Computed values

formula, space group, theory, result
monoclinic Ti2SiGe, "Pm, monoclinic", HSE12s, unit cell volume 60.27 Å³; number of formula units Z 1
monoclinic Cs2La2(SeO3)(TeO3)I4, "Pm, monoclinic", HSE06, unit cell volume 532.8 Å³; number of atoms in the cell 16
trigonal BaSrCu2As2, "P-3m1, trigonal", PBEsol, volume of the conventional unit cell 137.2 Å³; number of formula units Z 1
tetragonal Nb3MoMn2, "P4/mmm, tetragonal", r2SCAN, unit-cell volume 95.04 Å³; number of atoms in the cell 6; volume per atom 15.84 Å³
trigonal Al2In3Ga3N8, "P3m1, trigonal", PBEsol, volume of the conventional unit cell 202.1 Å³; number of formula units Z 1
trigonal Ge2MgS2Te, "P-3m1, trigonal", MACE-MPA-0 (machine-learned potential), unit-cell volume (Z = 1) 132.9 Å³; volume per atom 22.15 Å³
orthorhombic Mg3Hg12RuS16, "Fmm2, orthorhombic", r²SCAN+rVV10, unit-cell volume 3122 Å³; number of formula units Z 4
TaRu7, P-6m2, GFN1-xTB (tight binding), cell volume 115.6 Å³; number of formula units Z 1
monoclinic Fe2AsPSe2, "P2_1, monoclinic", MACE-MPA-0 (machine-learned potential), unit cell volume 181.0 Å³; number of atoms in the cell 12
orthorhombic LiSbO3, "Pnna, orthorhombic", HSE06, unit cell volume 216.0 Å³; number of atoms in the cell 20
orthorhombic ordered In0.4Ga0.6Sb, "Imm2, orthorhombic", PBEsol, cell volume (20 atoms) 617.7 Å³
AlPd2, I4/mmm, MS-PBEl, unit cell volume (6 atoms) 85.88 Å³
rhombohedral HgIn4Sb4Te, "R3m, rhombohedral", MACE-MPA-0 (machine-learned potential), cell volume V (hexagonal axes) 1091 Å³; number of formula units Z 3
monoclinic Cu8Ti2Pt, "C2/m, monoclinic", PBEsol, unit-cell volume 276.3 Å³; number of atoms in the cell 22
monoclinic BaSc2Sn3, "C2/m, monoclinic", r2SCAN, volume of the conventional unit cell (144 atoms) 4356 Å³; volume per atom 30.25 Å³
orthorhombic ZnGeN2, -, PBEsol, volume of the conventional unit cell (16 atoms) 182.2 Å³
tetragonal CsYCr2O6, "P4/mmm, tetragonal", PBE, cell volume V 117.3 Å³; number of atoms in the cell 10
NbRuGe, P-6m2, SCAN, cell volume V 45.70 Å³; number of atoms in the cell 3
CsCl-type YCu, -, LDA, volume of the conventional unit cell (2 atoms) 38.68 Å³
LiSrAs, P-6m2, r2SCAN, volume of the conventional unit cell (Z = 1) 72.46 Å³; volume per atom 24.15 Å³
Be2Zn2S3Se, P3m1, PBE, volume of the conventional unit cell 144.8 Å³; number of formula units Z 1
monoclinic SnGe4O9, "C2, monoclinic", r2SCAN, unit cell volume (Z = 2) 358.4 Å³
tetragonal Na2BaSnTe4, "I-42m, tetragonal", HSEsol, unit cell volume (16 atoms) 522.6 Å³
rhombohedral Zn7S5SeTe, "R3m, rhombohedral", PBEsol, volume of the unit cell (hexagonal axes) 876.7 Å³; number of atoms in the cell 42
2H-SnS2, -, PBEsol+D3(BJ), unit cell volume 63.08 Å³; number of atoms in the cell 3; volume per atom 21.03 Å³
orthorhombic Sn2CdPb2SeTe4, "Amm2, orthorhombic", r2SCAN, unit cell volume (40 atoms) 1270 Å³
tetragonal RhAg4, "I4/m, tetragonal", HSE06, cell volume 167.1 Å³; number of atoms in the cell 10
monoclinic CuNi4O5, "C2, monoclinic", r2SCAN, cell volume (Z = 4) 366.4 Å³
monoclinic Sr2ZnO2Br2, "C2/m, monoclinic", PBEsol, unit cell volume (Z = 2) 298.1 Å³
BaLaThAu3Bi4, Cc, r2SCAN, conventional cell volume 1154 Å³; number of formula units Z 4
Y2GaSn, P21/m, PBEsol, cell volume 198.9 Å³; number of atoms in the cell 8; volume per atom 24.86 Å³
MnAlSi, I4mm, r2SCAN, cell volume (6 atoms) 71.22 Å³